DFT results

MgTi2O4 (space group #227) | r²SCAN | density: 4.01 g cm⁻³ | cohesive energy E_c: 6.30 eV per atom | electronic DOS g(E_F): 0.48 per eV per atom; vs measured: density 4.05 g/cm³ (spinel, pycnometry)
PtPb3 (space group #193) | r²SCAN | density: 12.47 g cm⁻³ | formation energy ΔE_cp relative to the most competing phases: 53 meV/atom | cohesive energy E_c: 3.67 eV per atom | electronic DOS g(E_F): 0.51 per eV per atom